At the r²SCAN + SOC level, free carriers (electrons) in Ba3Zn5In2O11 (space group F-43m, #216) shows a Seebeck coefficient α for a doping density of 1e+18/cm³ at 900 K of -476 μV K⁻¹, a Seebeck coefficient α for a doping density of 1e+19/cm³ at 900 K of -282 μV K⁻¹ and a Seebeck coefficient α for a doping density of 1e+20/cm³ at 900 K of -114 μV K⁻¹. According to r²SCAN + SOC, free carriers (electrons) in LaTa3O9 (space group Pnma, #62) has a Seebeck coefficient α for a doping density of 1e+18/cm³ at 900 K of -755 μV K⁻¹, a Seebeck coefficient α for a doping density of 1e+19/cm³ at 900 K of -556 μV K⁻¹, a Seebeck coefficient α for a doping density of 1e+20/cm³ at 900 K of -358 μV K⁻¹ and a Seebeck coefficient α for a doping density of 1e+21/cm³ at 900 K of -158 μV K⁻¹. According to HSE06 + SOC, free carriers (electrons) in BaZnV2O7 (barium zinc pyrovanadate) (space group P21/c, #14) (remark: The electrons are so heavy that they may hop rather than move in bands, which the calculation assumes) has a Seebeck coefficient α for a doping density of 1e+18/cm³ at 900 K of -812 μV K⁻¹, a Seebeck coefficient α for a doping density of 1e+19/cm³ at 900 K of -614 μV K⁻¹, a Seebeck coefficient α for a doping density of 1e+20/cm³ at 900 K of -415 μV K⁻¹ and a Seebeck coefficient α for a doping density of 1e+21/cm³ at 900 K of -214 μV K⁻¹. At the r²SCAN + SOC level, valence-band holes in NaInSe2 (space group R-3m, #166) shows a Seebeck coefficient α for a doping density of 1e+18/cm³ at 900 K of 798 μV K⁻¹, a Seebeck coefficient α for a doping density of 1e+19/cm³ at 900 K of 604 μV K⁻¹, a Seebeck coefficient α for a doping density of 1e+20/cm³ at 900 K of 407 μV K⁻¹ and a Seebeck coefficient α for a doping density of 1e+21/cm³ at 900 K of 214 μV K⁻¹. At the HSE06 + SOC level, electrons in LaNb7O19 (space group P321) shows a Seebeck coefficient α for a doping density of 1e+18/cm³ at 900 K of -709 μV K⁻¹, a Seebeck coefficient α for a doping density of 1e+19/cm³ at 900 K of -510 μV K⁻¹, a Seebeck coefficient α for a doping density of 1e+20/cm³ at 900 K of -311 μV K⁻¹ and a Seebeck coefficient α for a doping density of 1e+21/cm³ at 900 K of -111 μV K⁻¹. According to HSE06 + SOC, free carriers (electrons) in Pb3O4 (lead(II,IV) oxide) (space group Pbam, #55) has a Seebeck coefficient α for a doping density of 1e+18/cm³ at 900 K of -615 μV K⁻¹, a Seebeck coefficient α for a doping density of 1e+19/cm³ at 900 K of -417 μV K⁻¹, a Seebeck coefficient α for a doping density of 1e+20/cm³ at 900 K of -227 μV K⁻¹ and a Seebeck coefficient α for a doping density of 1e+21/cm³ at 900 K of -80 μV K⁻¹. At the r²SCAN + SOC level, free carriers (electrons) in Sr3Lu2O6 (space group I4/mmm, #139) shows a Seebeck coefficient α for a doping density of 1e+18/cm³ at 900 K of -599 μV K⁻¹, a Seebeck coefficient α for a doping density of 1e+19/cm³ at 900 K of -403 μV K⁻¹, a Seebeck coefficient α for a doping density of 1e+20/cm³ at 900 K of -227 μV K⁻¹ and a Seebeck coefficient α for a doping density of 1e+21/cm³ at 900 K of -89 μV K⁻¹. According to HSE06 + SOC, free carriers (electrons) in CdAlAsSe (space group R3m, #160) has a Seebeck coefficient α for a doping density of 1e+18/cm³ at 900 K of -374 μV K⁻¹, a Seebeck coefficient α for a doping density of 1e+19/cm³ at 900 K of -189 μV K⁻¹ and a Seebeck coefficient α for a doping density of 1e+20/cm³ at 900 K of -74 μV K⁻¹.